First-principles data

Crystal, Symmetry, Theory, Energy at which direct absorption first reaches 1 per micrometre [eV], Calculated offset of the absorption onset above the band gap [eV], Energy at which direct absorption first reaches 10 per micrometre [eV], Direct absorption coefficient at 589 nm [per μm], Theoretical maximum power conversion efficiency of a 0.5 μm thick solar cell from direct absorption [%]
CsPbYO3, P21/m, r2SCAN+rVV10 shifted to the HSE06 gap, 4.07, 0.34, 4.48, 0.00, 0.0
C13H15NO3, Cc, r2SCAN+rVV10 shifted to the HSE06 gap, 4.87, 0.03, 4.95, 0.00, 0.0
GaAlS3, C2/m, r2SCAN+rVV10 shifted to the HSE06 gap, 2.95, 0.05, 4.11, 0.00, 4.2
Rb3KO2, C2/m, r2SCAN+rVV10 shifted to the HSE06 gap, 3.54, 0.69, 3.98, 0.00, 0.9
CaAg2NiF6, Pmmn, r2SCAN+U shifted to the HSE06 gap, 4.34, 0.77, 6.01, 0.00, 0.0
tysonite lanthanum fluoride, P-3c1, r2SCAN shifted to the HSE06 gap, 9.91, 0.14, 10.05, 0.00, 0.0
LiTlHfF6, P-31c, r2SCAN shifted to the HSE06 gap, 6.86, 0.15, 6.91, 0.00, 0.0
V3SbO9, Cc, r2SCAN shifted to the HSE06 gap, 3.05, 0.05, 3.23, 0.00, 3.9
CsPbF3, R3c, r2SCAN shifted to the HSE06 gap + SOC, 3.76, 0.02, 4.90, 0.00, 0.3
LaMo3(BO3)4, R32, r2SCAN+U shifted to the HSE06 gap, 4.15, 0.19, 4.90, 0.00, 0.0
ordered Ba1.5Sr0.5MgTeO6, R3m, r2SCAN shifted to the HSE06 gap, 4.66, 0.61, 5.83, 0.00, 0.0
MgInAlS4, I-4, r2SCAN shifted to the HSE06 gap, 3.73, 0.17, 4.32, 0.00, 0.4